Formula	Space group	Case	Functional	Remark	Result
PtBi2S	R-3m	-	r²SCAN	-	Pt 5d PDOS at EF (states/eV/Pt atom) 0.18; Bi 6s PDOS at EF (states/eV/Bi atom) 0.025; Bi 6p PDOS at EF (states/eV/Bi atom) 0.50; S 3p PDOS at EF (states/eV/S atom) 0.29
Ba2AlRuO6	R-3m	-	r²SCAN	-	theoretical Eg 1.31 eV
Ag2CdSnTe4	I-42m	-	r²SCAN	-	atomic volume 33.9 Å³ per atom
NiRuSb4	P2/m	-	r²SCAN	-	Ni 3d PDOS at EF (states/eV/Ni atom) 0.23; Ru 4d PDOS at EF (states/eV/Ru atom) 0.26; Sb 5s PDOS at EF (states/eV/Sb atom) 0.028; Sb 5p PDOS at EF (states/eV/Sb atom) 0.15
Cu2InAlS4	I-4	-	r²SCAN	-	average Bader charge of Cu 0.53 e; average Bader charge of In 1.33 e; average Bader charge of Al 2.33 e; average Bader charge of S -1.18 e
MnSbO2I	P21/m	on the lattice of CdSbO2I	mTASK	-	magnetic moment 1.00 μB per atom
LiGa(SeO3)2	I-42d	at T = 300 K	r²SCAN	-	median heat-carrier MFP 32 nm; thermal-conductivity-weighted median phonon group velocity 2.4 km/s; κ-weighted median phonon relaxation time 11 ps
SrPt3Al5	Cmcm	-	r²SCAN	-	L* 82; a* (CIELAB colour) 3; CIELAB yellow-blue coordinate b* 19; C* (CIELAB color) 19
SrPd4Si	Pmma	neutral missing Si atom (v_Si), simulation box of 24 atoms	GGA-PBEsol	-	near-Fermi-level density of states (DOS, window half-width ≈ 0.4 eV) 0.455 states/eV per atom
CaMn2P2	I4/mmm	-	r²SCAN	-	energy separation to the next valence band of the same spin 0.30 eV
SrPt3In2	P6/mmm	-	GGA-PBEsol	-	lowest optical phonon frequency at Γ (imaginary shown as negative) -52.39 cm^-1
Pd3GaAs	Pmc21	-	r²SCAN	-	average interband ε₂ between 800 and 2500 nm 39
Rh3Zn2Si2	R-3m	-	r²SCAN	metallic, and in good metals electrons carry most of the heat	bulk-to-shear modulus ratio 3.10; speed of longitudinal sound waves 5.51 km/s; shear wave velocity 2.62 km/s; Debye velocity 2.94 km/s; θ_Debye 363 K; κL,min 1.0 W/(m K)
spinel ZnSc2Se4	-	-	r²SCAN	-	vibrational frequency with the highest IR intensity 196 cm^-1; infrared intensity IIR of the strongest IR-active phonon 2718 km/mol; summed IR intensity ΣI_IR 3159 km/mol; highest polar LO phonon frequency 308 cm^-1
Zr2CSe	R3m	-	r²SCAN	-	DOS at the Fermi level 0.11 per eV per atom
Pb4CdTe5	C2/m	-	PET-OMat-S (machine-learned potential)	-	atomic volume 34.1 Å³ per atom